We ran PET-OMat-S (machine-learned potential) on B4P2NSb (P-4m2) and found that its lowest optical phonon at the zone centre (negative if imaginary) is -237.2 cm⁻¹.

When the (001) surface of Gd1 S3 Sc1 (Pnma) (terminated by 2 S, with S beneath, from the bulk band edges) is calculated with r2SCAN, the surface electron affinity is 3.86 eV.

We ran r2SCAN on thiospinel CuZr2S4 and found that its interband ε2 (3 eV) is 5.0 and its interband ε2 (5 eV) is 5.6.

When the (001) surface of SnTe5 (P2/m) is calculated with r²SCAN+rVV10, the work function is 4.73 eV.